Simulation summary

r²SCAN+rVV10 gives C10H12N2O5 in P2_1 an energy above the ground-state hull of 240 meV atom⁻¹, a cohesive energy (E_coh) of 4.82 eV atom⁻¹ and a theoretical density of 1.62 g/cm³.
DFT (r2SCAN) gives CuAs2O6 in C2/c an energy above the ground-state hull of 28 meV atom⁻¹, a cohesive energy (E_coh) of 4.09 eV atom⁻¹ and a theoretical density of 4.48 g/cm³.
Measurements on Li2NH (anti-fluorite, Fm-3m) find a density of 1.48 g/cm³. DFT (r2SCAN) predicts that lithium imide (Li2NH) in Pnma has an energy above the ground-state hull of 26 meV atom⁻¹, a cohesive energy (E_coh) of 3.13 eV atom⁻¹ and a theoretical density of 1.50 g/cm³.
r²SCAN+rVV10 gives Na3HgAs in P21/m an energy above the ground-state hull of 72 meV atom⁻¹, a cohesive energy (E_coh) of 1.83 eV atom⁻¹, a theoretical density of 4.36 g/cm³ and a formation enthalpy with spin-orbit coupling of -0.390 eV atom⁻¹.
r²SCAN+rVV10 predicts that HTeO3 in Pna21 has an energy above the ground-state hull of 0.0 meV atom⁻¹, a cohesive energy (E_coh) of 3.77 eV atom⁻¹, a theoretical density of 5.15 g/cm³ and a formation enthalpy with spin-orbit coupling of -1.075 eV atom⁻¹.
r²SCAN+U predicts that Fr2TlFeF6 in Fm-3m has an energy above the ground-state hull of 0.0 meV atom⁻¹, a theoretical density of 6.76 g/cm³ and a formation enthalpy with spin-orbit coupling of -2.678 eV atom⁻¹.
r²SCAN+rVV10 gives SmErIn2Se4 in P2/m (remark: 4f levels left out) an energy above the ground-state hull of 55 meV atom⁻¹ and a theoretical density of 6.35 g/cm³.
r²SCAN+rVV10 predicts that KLaTeS in R3m has an energy above the ground-state hull of 27 meV atom⁻¹, a cohesive energy (E_coh) of 4.63 eV atom⁻¹, a theoretical density of 4.22 g/cm³ and a formation enthalpy with spin-orbit coupling of -1.945 eV atom⁻¹.
r²SCAN+rVV10 predicts that C26H20N2O4S4 in P-1 has an energy above the ground-state hull of 207 meV atom⁻¹, a cohesive energy (E_coh) of 5.13 eV atom⁻¹ and a theoretical density of 1.58 g/cm³.
r²SCAN+rVV10 gives C2H3N5O2 in P2_1/c an energy above the ground-state hull of 583 meV atom⁻¹, a cohesive energy (E_coh) of 4.30 eV atom⁻¹ and a theoretical density of 1.80 g/cm³.
r²SCAN+rVV10 gives Mg(O2)F2 in C2/m an energy above the ground-state hull of 81 meV atom⁻¹, a cohesive energy (E_coh) of 4.13 eV atom⁻¹ and a theoretical density of 2.40 g/cm³.
r²SCAN+rVV10 gives PtN2Se2 in C2/m an energy above the ground-state hull of 23 meV atom⁻¹, a cohesive energy (E_coh) of 4.48 eV atom⁻¹, a theoretical density of 5.76 g/cm³ and a formation enthalpy with spin-orbit coupling of -0.256 eV atom⁻¹.
r²SCAN+rVV10 gives Na(CH4ON2)Cl·H2O in C2 an energy above the ground-state hull of 20 meV atom⁻¹, a cohesive energy (E_coh) of 3.96 eV atom⁻¹ and a theoretical density of 1.63 g/cm³.
r²SCAN+U gives BaLaPuO6 in P-31c an energy above the ground-state hull of 105 meV atom⁻¹ and a theoretical density of 6.21 g/cm³.
r²SCAN+rVV10 predicts that K2PtTeSe in Imm2 has an energy above the ground-state hull of 17 meV atom⁻¹, a cohesive energy (E_coh) of 3.62 eV atom⁻¹, a theoretical density of 5.48 g/cm³ and a formation enthalpy with spin-orbit coupling of -0.960 eV atom⁻¹.
r²SCAN+rVV10 gives C15H12N2O2 in P2_1 an energy above the ground-state hull of 225 meV atom⁻¹, a cohesive energy (E_coh) of 5.23 eV atom⁻¹ and a theoretical density of 1.47 g/cm³.
r²SCAN+rVV10 predicts that Sb2O2BrCl in P4mm has an energy above the ground-state hull of 31 meV atom⁻¹, a cohesive energy (E_coh) of 3.55 eV atom⁻¹, a theoretical density of 5.77 g/cm³ and a formation enthalpy with spin-orbit coupling of -1.189 eV atom⁻¹.
DFT (r2SCAN) predicts that Sr2CuRhO5 in Cmc2_1 has an energy above the ground-state hull of 87 meV atom⁻¹, a cohesive energy (E_coh) of 4.84 eV atom⁻¹ and a theoretical density of 6.02 g/cm³.
r²SCAN+rVV10 gives SbS2 in C2/m an energy above the ground-state hull of 7 meV atom⁻¹, a cohesive energy (E_coh) of 3.24 eV atom⁻¹, a theoretical density of 4.30 g/cm³ and a formation enthalpy with spin-orbit coupling of -0.250 eV atom⁻¹.
DFT (r2SCAN) predicts that NaHoGeO4 in Pnma (remark: 4f levels left out) has an energy above the ground-state hull of 0.0 meV atom⁻¹ and a theoretical density of 5.64 g/cm³.
DFT (r2SCAN) predicts that Ca2HfZrO6 in P21/c has an energy above the ground-state hull of 0.0 meV atom⁻¹, a cohesive energy (E_coh) of 6.95 eV atom⁻¹, a theoretical density of 5.79 g/cm³ and a formation enthalpy with spin-orbit coupling of -3.623 eV atom⁻¹.
Experimentally, Ba2GeO4 (orthorhombic, Pnma) has a density of 5.71 g/cm³. DFT (r2SCAN) predicts that barium orthogermanate (Ba2GeO4) in P2_1/c has an energy above the ground-state hull of 56 meV atom⁻¹, a cohesive energy (E_coh) of 5.42 eV atom⁻¹ and a theoretical density of 4.95 g/cm³.
DFT (r2SCAN) predicts that Ra2OsH6 in Fm-3m has an energy above the ground-state hull of 0.0 meV atom⁻¹, a cohesive energy (E_coh) of 3.36 eV atom⁻¹, a theoretical density of 7.58 g/cm³ and a formation enthalpy with spin-orbit coupling of -0.576 eV atom⁻¹.
r²SCAN+rVV10 gives C10H8IN3NiO in C2/m an energy above the ground-state hull of 279 meV atom⁻¹, a cohesive energy (E_coh) of 5.01 eV atom⁻¹, a theoretical density of 2.19 g/cm³ and a formation enthalpy with spin-orbit coupling of -0.036 eV atom⁻¹.
r²SCAN+rVV10 predicts that CuInIBr3 in P1 has an energy above the ground-state hull of 61 meV atom⁻¹, a cohesive energy (E_coh) of 2.79 eV atom⁻¹, a theoretical density of 4.74 g/cm³ and a formation enthalpy with spin-orbit coupling of -0.669 eV atom⁻¹.
DFT (r2SCAN) predicts that Li3PuSe3 in R-3 has an energy above the ground-state hull of 16 meV atom⁻¹, a cohesive energy (E_coh) of 3.82 eV atom⁻¹, a theoretical density of 5.16 g/cm³ and a formation enthalpy with spin-orbit coupling of -1.587 eV atom⁻¹.
r²SCAN+U predicts that Sr4Sn3VO12 in Fmmm has an energy above the ground-state hull of 54 meV atom⁻¹, a theoretical density of 6.10 g/cm³ and a formation enthalpy with spin-orbit coupling of -2.616 eV atom⁻¹.
DFT (r2SCAN) gives BiAsO3 in P21/c an energy above the ground-state hull of 52 meV atom⁻¹, a cohesive energy (E_coh) of 4.03 eV atom⁻¹, a theoretical density of 6.84 g/cm³ and a formation enthalpy with spin-orbit coupling of -1.198 eV atom⁻¹.
r²SCAN+U predicts that Li3Co(BO3)2 in P-1 has an energy above the ground-state hull of 75 meV atom⁻¹ and a theoretical density of 2.81 g/cm³.
DFT (r2SCAN) predicts that NaPbO(AsO4) in C2/c has an energy above the ground-state hull of 10 meV atom⁻¹, a cohesive energy (E_coh) of 4.04 eV atom⁻¹, a theoretical density of 5.84 g/cm³ and a formation enthalpy with spin-orbit coupling of -1.381 eV atom⁻¹.
DFT (r2SCAN) predicts that ZnGa2Se2S2 in C2 has an energy above the ground-state hull of 6 meV atom⁻¹, a cohesive energy (E_coh) of 3.41 eV atom⁻¹ and a theoretical density of 4.48 g/cm³.
DFT (r2SCAN) gives BaSrCu3AmO6 in P4mm (remark: Two compounds that might be among its lowest competing phases, Ba8Sr2Cu15Am5O35 (structure by analogy, space group Pmm2, with 65 atoms in its primitive cell) and Ba5Sr2Cu5Am8O25 (structure by analogy, space group Pbam, with 90 atoms in its primitive cell), went uncalculated, so the energy above the hull may be too low) an energy above the ground-state hull of 46 meV atom⁻¹.